Computed values

1. K8BeZr6Cl20 (Fm-3m): r²SCAN+rVV10 avg. Bader vol. (K) 21.6 Å3, avg. Bader vol. (Be) 13.7 Å3, avg. Bader vol. (Zr) 14.5 Å3, avg. Bader vol. (Cl) 31.9 Å3